Simulation summary

According to r²SCAN, Ga₉Tl₃O₂S₁₃ (No. 174) has a phonon contribution to the entropy (T = 50 K) of 167 J/(mol K), a phonon contribution to the entropy (T = 100 K) of 362 J/(mol K), a phonon contribution to the entropy (T = 200 K) of 670 J/(mol K), a phonon contribution to the entropy (T = 298 K) of 894 J/(mol K), a phonon contribution to the entropy (T = 600 K) of 1334 J/(mol K) and a phonon contribution to the entropy (T = 1000 K) of 1671 J/(mol K). According to r2SCAN+U, Mn₂MgO₄ (No. 88) has a phonon contribution to the entropy (T = 50 K) of 3.5 J/(mol K), a phonon contribution to the entropy (T = 100 K) of 18.9 J/(mol K), a phonon contribution to the entropy (T = 200 K) of 66.5 J/(mol K), a phonon contribution to the entropy (T = 298 K) of 112.7 J/(mol K), a phonon contribution to the entropy (T = 600 K) of 216.3 J/(mol K) and a phonon contribution to the entropy (T = 1000 K) of 301.7 J/(mol K).